Calculated properties

r²SCAN+U run on NiF3 (space group P312) finished: crystallographic density D_x = 4.65 g/cm3, energy relative to competing phases = 21 meV atom⁻¹
r2SCAN run on Be5CN2 (space group #186) finished: crystallographic density D_x = 2.58 g/cm3, energy relative to competing phases = 82 meV atom⁻¹, E_coh = 5.31 eV/atom
r2SCAN run on Be3CoTi (space group #123) finished: crystallographic density D_x = 4.40 g/cm3, energy relative to competing phases = 143 meV atom⁻¹, E_coh = 4.29 eV/atom, DOS at E_F = 0.36 per eV per atom
r²SCAN+rVV10 run on W3Se2Br12 (space group #12) finished: crystallographic density D_x = 5.62 g/cm3, energy relative to competing phases = 15 meV atom⁻¹, E_coh = 3.39 eV/atom